First-principles data

We ran r²SCAN on Sc₂Hf₂Ru₇As₆ (Fmmm, No. 69) and found that its compression modulus is 196 GPa.
When CsAuF₆ (R3̄, No. 148) is calculated with r2SCAN+rVV10, the compression modulus is 20 GPa.